When a nanosheet of Ni₃GaTe₂ (bilayer, one layer rotated by 180°, Te directly above Ni) is calculated with PBEsol+DMFT, the linear specific heat coefficient γ is 10.380 mJ/(mol K²). When Rb₃GaPb₄ (Pmmn) is calculated with r²SCAN, the energy above the ground-state hull is 55 meV atom⁻¹, the atomisation energy per atom is 2.30 eV per atom, the total density of states (TDOS) at E_F is 0.32 per eV per atom, the unrenormalized Sommerfeld coefficient γ_0 is 6.00 mJ/(mol K²), the theoretical density is 5.85 g/cc and the SOC-corrected formation energy is -0.273 eV per atom. We ran r2SCAN+rVV10 on Ba₂IrN (I4̄2d) and found that its energy above the ground-state hull is 29 meV atom⁻¹, its atomisation energy per atom is 4.79 eV per atom, its total density of states (TDOS) at E_F is 0.57 per eV per atom, its unrenormalized Sommerfeld coefficient γ_0 is 5.36 mJ/(mol K²), its theoretical density is 6.65 g/cc and its SOC-corrected formation energy is -0.572 eV per atom. When Pd₃Pb₂Te (Cmcm) is calculated with r2SCAN, harmonic, the high-to-low edge ratio of the lowest-lying vibrational band gap at the r2SCAN level (1 if no gap opens) is 1, the r2SCAN ZPE is 17.5 meV atom⁻¹ and the r2SCAN vibrational entropy at 298 K is 285.0 J/(mol K).